[PBEsol+DMFT] AlCoNbRu (F-43m, No. 216): electronic heat capacity coefficient γ = 18.868 mJ/(mol K²)
[r²SCAN] Ir5Ti4Zn (P4/mmm, No. 123): energy above hull = 46 meV/atom, cohesive energy = 6.43 eV/atom, states at Fermi level = 0.63 per eV per atom, unenhanced Sommerfeld coefficient = 14.7 mJ/(mol K²), density = 13.83 g/cm³, formation energy with spin-orbit coupling = -0.837 eV/atom